HSE predicts that Be2SnGeP4 [I-4, No. 82] has an E_f of -0.31 eV/atom.
MACE-MPA-0 (machine-learned potential) gives In2Sb7 [P-31m, No. 162] an E_f of 0.18 eV/atom.
GGA-PBEsol predicts that Ga3Al2P2Bi3 [R3m, No. 160] has an E_f of -0.03 eV/atom.
BEEF-vdW gives CdZn2In2O6 [R3m] (remark: doubtful: it includes the strain energy of another functional's geometry) an E_f of -1.39 eV/atom.